First-principles data

When orthorhombic SnBi₆Sb₂Se [Imm2] is calculated with r²SCAN+rVV10, the visible light transmittance of a film 10 nm thick is 12 %, the plasmonic figure of merit −ε′/ε″ at 633 nm is 0.49, the R at 633 nm is 76 %, the 633 nm reflectivity contrast between light polarizations is 12 points, the avg. imaginary dielectric constant from band-to-band transitions (800–2500 nm) is 71.9 and the volume-normalized absorption cross-section of a small spherical particle in water, averaged over λ = 700–1350 nm is 1.7 μm² per μm³.